Simulation summary

At the r2SCAN+U level, Mo2O3 in No. 167 (at 600 K) shows a lattice thermal conductivity (a) of 11 W/(m K), a lattice thermal conductivity (b) of 11 W/(m K) and a lattice thermal conductivity (c) of 18 W/(m K). According to r2SCAN, TaZn in Cmme has a permittivity at 633 nm (ε1) of -0.30 and a permittivity at 633 nm (ε2) of 23. According to r2SCAN, YCo5P3 in Cmcm has a plasma frequency of 2.23 eV, a rms Fermi velocity of 2.54 ×10⁵ m/s, a resistivity times mean free path of 28.0 ×10⁻¹⁶ Ω m², a lowest plasma frequency of 1.88 eV, a highest plasma frequency of 2.55 eV and a resistivity times mean free path along best axis of 21.5 ×10⁻¹⁶ Ω m². At the r2SCAN level, MgIn2GeO6 in No. 146 (remark: signs depend on the cell's orientation) shows a Pockels coefficient (r13) of -2.30 pm/V, a Pockels coefficient (r33) of -1.38 pm/V, a Pockels coefficient (r11) of -0.50 pm/V, a Pockels coefficient (r22) of -0.38 pm/V, a Pockels coefficient (r51) of -0.27 pm/V and a Pockels coefficient (r41) of 0.07 pm/V. At the r2SCAN level, RaIn2F8 in C2/m shows a hole mass (at 13° from [10−1]) of 4.7 m_e, a hole mass (along b) of 13 m_e and a hole mass (at 13° from [101]) of 16 m_e. At the r2SCAN level, Ti5Cu3 in No. 123 (remark: the magnetic order is undecided) shows a magnetic moment of 0.0 μB per atom. According to r2SCAN, Ag2F3 in No. 167 has a site moments (Ag) of 0.32 μB and a site moments (F) of 0.12 μB. According to r2SCAN, ordered VW0.5Mo1.5 in No. 65 has a volume of 15 Å³ per atom. At the r2SCAN level, Cr2B in Pnma shows a states at the Fermi level of 0.67 per eV per atom. At the r2SCAN level, BaLa2YRu in No. 123 shows an electrons outside the atoms per formula unit of 0.05. At the r2SCAN level, Cd4Hg2STe5 in No. 156 shows a calculated band gap of 0.0 eV. At the HSE06 level, Cd5Zn in No. 187 shows a density of states within about 0.2 eV of the Fermi level of 0.221 states/eV per atom.